Calculated properties

With PBE, we obtain for wurtzite GaN (P6<sub>3</sub>mc) a conventional cell volume of 47.54 Å³ and a number of atoms in the cell of 4.